First-principles data

MgPd2In (space group P4/mmm) by DFT (r2SCAN) -> ε2 at 0.5 eV excluding the intraband (Drude) term 46, ε2 at 0.75 eV excluding the intraband (Drude) term 22, ε2 at 1 eV excluding the intraband (Drude) term 8.6, ε2 at 1.25 eV excluding the intraband (Drude) term 4.5, ε2 at 1.5 eV excluding the intraband (Drude) term 2.8, ε2 at 2 eV excluding the intraband (Drude) term 3.5